{"compound": "Cs2VO3", "space_group": "Cmcm", "method": "r2SCAN+U+rVV10", "calculated density [g/cm3]": 5.33}
{"compound": "monoclinic Sr₃Os₂Tc₂O₁₂", "space_group": "Pm, No. 6", "method": "r2SCAN", "calculated density [g/cm3]": 7.19, "energy above the lowest-energy combination of other phases [meV atom⁻¹]": 37, "E_coh [eV atom⁻¹]": 5.63}